Formula, Space group, System, experiment, Method, Result
Mg2BiI, I-42d, -, -, HSE06, calculated minimum direct band gap 1.62 eV; calculated band gap with SOC 1.14 eV
LaLiS₂, P2₁/c, -, -, r²SCAN, calculated minimum direct band gap 2.77 eV
NaRb₃S₈Th₃, R3̄m, -, -, HSE06, calculated minimum direct band gap 3.19 eV; calculated band gap with SOC 3.10 eV; calculated E_g^dir (with SOC) 3.19 eV
CaFe2O4-type In₂O₄Sr, -, r2SCAN-optimized structure, band gap = 3.6 eV (tunnel structure), DD-RSH-CAM with spin-orbit coupling, calculated minimum direct band gap 4.63 eV
AgBiCl₆K, C2, -, -, HSE06, calculated minimum direct band gap 1.53 eV; calculated band gap with SOC 1.48 eV
HgN₃, P2₁/c, -, -, r2SCAN+rVV10, calculated minimum direct band gap 2.66 eV; calculated band gap with SOC 2.46 eV
LaYO3, Ibca, -, -, HSE06, calculated minimum direct band gap 5.24 eV; mass density 5.55 g/cm^3; energy relative to competing phases 32 meV per atom
CaEuH₂I₂O₂, Cm, -, -, r²SCAN, calculated minimum direct band gap 1.11 eV; calculated band gap with SOC 0.81 eV